HgNiF6 [R-3m, rhombohedral], temperature: 300 | PET-OMat, anharmonic (SCPH), at 300 K (on a structure that the potential relaxed and DFT didn't) | equilibrium volume at 300 K (SCPH, MLIP): 13.98 A^3/atom
Pb2AcF7 [I4/mmm, tetragonal], temperature: 300 | PET-OMat, anharmonic (SCPH), at 300 K (on a structure that the potential relaxed and DFT didn't) | equilibrium volume at 300 K (SCPH, MLIP): 16.71 A^3/atom